1. tetragonal AgPdPtZn [P4mm]: DFT (r2SCAN) volume of the unit cell 60.24 Å³, number of atoms in the cell 4